Crystal & Symmetry & Case & Functional & Result \\
\hline
B4 Mo3 & #71 & - & r2SCAN & ρ(300 K) for 8 nm × 8 nm wire (r2SCAN, SOC-corrected where applicable) 27.6 μΩ cm; r2SCAN Drude scattering time τ of electrons at 300 K, including any SOC correction 5.5 fs; phonon-limited resistivity at 77 K from the Ziman formula (r2SCAN, including any spin-orbit correction) 2.65 μΩ cm; unscreened free-carrier plasma energy (r2SCAN meta-GGA, any SOC correction included) 6.15 eV; temperature coefficient of the phonon-limited resistivity at 300 K (r2SCAN, with any spin-orbit correction) 0.405 % per K; ratio of the largest to the smallest principal resistivity 1.46 \\
Be1 C1 Zr1 & #194 & spin-orbit: if heavy & r2SCAN & ρ(300 K) for 8 nm × 8 nm wire (r2SCAN, SOC-corrected where applicable) 29.2 μΩ cm \\